Computed values

GaSrSiH (P3m1) by PET-MAD-S 1.6 (machine-learned potential) => conventional cell volume 74.63 Å³, number of atoms in the cell 4, volume per atom 18.66 Å³
MoSc₂O₆ (I4̄2m) by PBEsol => conventional cell volume (Z = 2) 216.3 Å³
PtK₂Cl₄ (P4/mmm) by r2SCAN+rVV10 => conventional cell volume 195.7 Å³, number of formula units Z 1
ordered HfSn₀.₂₅Ge₀.₂₅Si₀.₅O₄ (P4̄m2) by PBEsol => conventional cell volume 275.4 Å³, number of atoms in the cell 24, volume per atom 11.48 Å³
ordered Cd₀.₅Zn₀.₅Se (R3m) by Stillinger-Weber (force field) => conventional cell volume (hexagonal axes) 301.0 Å³, number of atoms in the cell 12, volume per atom 25.08 Å³
ordered V₃As₀.₅P₀.₅ (Pm3̄) by SevenNet-0 (machine-learned potential) => conventional cell volume 104.4 Å³, number of atoms in the cell 8, volume per atom 13.06 Å³
PdSr₂H₄ (I4/mmm) by vdW-DF-cx => conventional cell volume 203.6 Å³, number of formula units Z 2, volume per atom 14.54 Å³
Zn₄CdSSe₄ (I4̄m2) by HSE06 => conventional cell volume 471.0 Å³, number of formula units Z 2, volume per atom 23.55 Å³
NbF₅ (C2/m) by r2SCAN+rVV10 => conventional cell volume 637.9 Å³, number of formula units Z 8, volume per atom 13.29 Å³
otavite (CdCO3) (R-3c) by SevenNet-l3i5+D3(BJ) (machine-learned potential) => conventional cell volume (hexagonal axes, Z = 6) 353.4 Å³
hcp Zn (P63/mmc) by PET-OMAD-S (machine-learned potential) => conventional cell volume (2 atoms) 28.32 Å³, volume per atom 14.16 Å³
Al₂Co₃Mo₃ (R32) by PBEsol => conventional cell volume (hexagonal axes, 24 atoms) 314.2 Å³
RbBiB2O6 (Ama2) by r²SCAN => conventional cell volume 571.2 Å³, number of formula units Z 4, volume per atom 14.28 Å³
Pb₃MgS₂Se₂ (R3m) by MACE-MPA-0 (machine-learned potential) => conventional cell volume (hexagonal axes, Z = 3) 631.0 Å³, volume per atom 26.29 Å³
antifluorite Rb₂S by PBEsol => conventional cell volume (12 atoms) 452.7 Å³
Co₃Pa (Pm3̄m) by r²SCAN => conventional cell volume (4 atoms) 54.20 Å³, volume per atom 13.55 Å³